α-MoSi2 (I4/mmm) was studied in DFT-PBE, where its unit cell volume equals 81.48 Å³ and its number of formula units Z equals 2.

Within r²SCAN-L, hcp Fe is found to have a unit-cell volume of 20.02 Å³, a number of atoms in the cell of 2 and a volume per atom of 10.01 Å³.

Mo4AlCP2 (P-3m1) was studied in SevenNet-0 (machine-learned potential), where its unit cell volume equals 114.1 Å³ and its number of formula units Z equals 1.

Li3AlGa2O6 (Cm) was studied in DFT-PBEsol, where its volume of the unit cell (24 atoms) equals 253.3 Å³ and its volume per atom equals 10.56 Å³.

Li2AuP (P63/mmc) was studied in r²SCAN+SOC, where its cell volume V (8 atoms) equals 121.5 Å³.

Within DFT-PBE, ordered Hf0.75Zr0.25O2 (P1) is found to have a unit cell volume (12 atoms) of 136.1 Å³ and a volume per atom of 11.34 Å³.

Within MS2, NaO4Cl (I-42m) is found to have a unit-cell volume of 156.5 Å³, a number of atoms in the cell of 12 and a volume per atom of 13.04 Å³.

ordered In0.25Al0.75As (Amm2) was studied in DFT-PBEsol, where its unit cell volume equals 386.1 Å³ and its number of atoms in the cell equals 16.

K2Cu9S8 (Immm) was studied in DFT-r2SCAN, where its unit-cell volume equals 677.9 Å³ and its number of atoms in the cell equals 38.

Within r²SCAN+rVV10, wurtzite MnO is found to have a unit cell volume of 50.80 Å³, a number of atoms in the cell of 4 and a volume per atom of 12.70 Å³.

Within PBE+D3(BJ), AlB2Sb3 (P-6m2) is found to have a volume of the unit cell of 261.7 Å³ and a number of atoms in the cell of 12.

Within DFT-r2SCAN, TaNb2O5 (R-3m) is found to have a cell volume (hexagonal axes, 24 atoms) of 297.1 Å³.

Within B3LYP, Sr2LaTaO6 (R-3) is found to have a cell volume (hexagonal axes) of 468.5 Å³ and a number of atoms in the cell of 30.

alpha-CaB4O7 was studied in DFT-PBEsol, where its unit cell volume equals 950.4 Å³, its number of formula units Z equals 8 and its volume per atom equals 9.900 Å³.

Within PET-OMAD-S (machine-learned potential), ordered Hg0.5Cd0.5Se (P3m1) is found to have a cell volume of 113.9 Å³ and a number of atoms in the cell of 4.

TaNbO4 (P21/c) was studied in DFT-PBE, where its cell volume equals 143.9 Å³, its number of formula units Z equals 2 and its volume per atom equals 11.99 Å³.

Within OFR2, Sc5Ag4Tl (P4/mmm) is found to have a conventional cell volume (Z = 1) of 201.0 Å³.

Within PBE+D3(BJ), In2AlAs2Sb (P3m1) is found to have a cell volume V (Z = 1) of 172.3 Å³.

Mg2SeS (R3m) was studied in r²SCAN+rVV10, where its unit cell volume (hexagonal axes) equals 290.8 Å³, its number of formula units Z equals 3 and its volume per atom equals 24.23 Å³.

Within SevenNet-l3i5 (machine-learned potential), La2Pd6Al (P-3m1) is found to have a cell volume V (9 atoms) of 176.0 Å³.

Within PET-OMAD-S (machine-learned potential), Zr4C3 (Cmmm) is found to have a conventional cell volume (Z = 2) of 203.3 Å³.

Within DFT-PBEsol, Ta4BC (P4/nbm) is found to have a unit cell volume (12 atoms) of 156.5 Å³.

cubic SrTiO3 was studied in DFT-PBE, where its volume of the unit cell equals 61.55 Å³ and its number of atoms in the cell equals 5.

Within vdW-DF3-opt2, Ga5PAs3Sb (R3m) is found to have a unit cell volume (hexagonal axes) of 714.6 Å³, a number of formula units Z of 3 and a volume per atom of 23.82 Å³.

Within PET-OMAD-S (machine-learned potential), Au2Ag (Immm) is found to have a volume of the unit cell of 101.1 Å³ and a number of atoms in the cell of 6.

B20 OsSi was studied in PET-OMat-S (machine-learned potential), where its unit cell volume equals 110.2 Å³ and its number of atoms in the cell equals 8.

Within SevenNet-0+D3(BJ) (machine-learned potential), ordered Ga0.5Sc0.5N (P3m1) is found to have a volume of the conventional unit cell of 51.80 Å³ and a number of atoms in the cell of 4.

HfTi2CN2 (P3m1) was studied in DFT-PBE, where its volume of the unit cell equals 63.93 Å³ and its number of atoms in the cell equals 6.

Ca8Co (Fm-3m) was studied in DFT-r2SCAN, where its unit cell volume equals 1383 Å³, its number of atoms in the cell equals 36 and its volume per atom equals 38.41 Å³.

Within r²SCAN+U, LaAg2CuF8 (P-1) is found to have a unit cell volume of 173.8 Å³ and a number of atoms in the cell of 12.

TlPO3 (P212121) was studied in DFT-r2SCAN, where its conventional cell volume equals 1298 Å³ and its number of formula units Z equals 16.

Ce2Ru3Ir3B4 (P6/mmm) was studied in DFT-r2SCAN, where its conventional cell volume (12 atoms) equals 159.7 Å³.